Computed values

At the r2SCAN meta-GGA level, ThK2Te3O12 (Pnma) shows a cell volume V of 1057 Å³ and a number of atoms in the cell of 72. According to r2SCAN meta-GGA, MgBa5S6 (C2/m) has a cell volume V (Z = 2) of 733.0 Å³. At the r2SCAN meta-GGA level, Pd5Sb2Se2 (C2/m) shows a cell volume V (18 atoms) of 360.5 Å³. At the DFT (PBE) level, ordered Ga0.5Al0.5As (Pmn2_1) shows a cell volume V of 190.2 Å³, a number of atoms in the cell of 8 and a volume per atom of 23.78 Å³. According to r2SCAN+U, TlCo2PaO6 (Cmcm) has a cell volume V (40 atoms) of 698.8 Å³. According to r2SCAN meta-GGA, MnZnSi (P4/nmm) (remark: not the ground state) has a cell volume V of 82.44 Å³, a number of formula units Z of 2 and a volume per atom of 13.74 Å³. At the DFT (PBE) level, In5N4As (Imm2) shows a cell volume V (20 atoms) of 363.0 Å³. At the PBEsol+D3(BJ) level, ordered MgSe0.8Te0.2 (I-4m2) shows a cell volume V (20 atoms) of 531.6 Å³. At the r2SCAN meta-GGA level, SnPbSc2O6 (R3) shows a cell volume V (hexagonal axes, 30 atoms) of 391.6 Å³ and a volume per atom of 13.05 Å³. At the DFT-LDA level, RbCs2I3 (P-3m1) shows a cell volume V (6 atoms) of 252.2 Å³. According to r2SCAN meta-GGA, PtRh6Cr (P4/mmm) has a cell volume V (8 atoms) of 110.6 Å³ and a volume per atom of 13.83 Å³. According to DFT (PBEsol), SnFeAg2Se2S2 (Pc) (remark: not the ground state) has a cell volume V of 376.8 Å³ and a number of atoms in the cell of 16. According to SOGGA11, YC (yttrium monocarbide) (Cmcm) has a cell volume V of 132.1 Å³ and a number of formula units Z of 4. At the DFT (PBE) level, Pb3Se2Te (Immm) shows a cell volume V of 382.2 Å³ and a number of formula units Z of 2. At the DFT (PBEsol) level, Zn2SnO4 (zinc orthostannate) (Cmmm) shows a cell volume V of 164.6 Å³ and a number of atoms in the cell of 14. According to PET-OMAD-S (machine-learned potential), PbTi4SiC2 (P-6m2) has a cell volume V (Z = 1) of 111.3 Å³ and a volume per atom of 13.92 Å³. According to r2SCANh, InVO4 (indium vanadate) (Pnma) has a cell volume V of 293.5 Å³ and a number of atoms in the cell of 24. According to r2SCAN meta-GGA, Y2ZrCo2 (Immm) has a cell volume V (10 atoms) of 204.1 Å³ and a volume per atom of 20.41 Å³. At the r2SCAN meta-GGA level, β-silicon nitride shows a cell volume V (Z = 2) of 145.6 Å³. According to rev-vdW-DF2, HfY2N3 (I4/mmm) has a cell volume V (12 atoms) of 160.3 Å³. According to DFT (PBEsol), GaIn2RbI4 (P2/m) has a cell volume V of 321.8 Å³ and a number of formula units Z of 1. According to GFN1-xTB (tight binding), Sn7Ge3Si2 (P3m1) has a cell volume V of 349.7 Å³ and a number of formula units Z of 1. At the r2SCAN meta-GGA level, LiScIrAs (F-43m) shows a cell volume V of 238.4 Å³, a number of formula units Z of 4 and a volume per atom of 14.90 Å³. At the r2SCAN meta-GGA level, Li2GeN2 (I-42d) shows a cell volume V of 204.2 Å³ and a number of atoms in the cell of 20.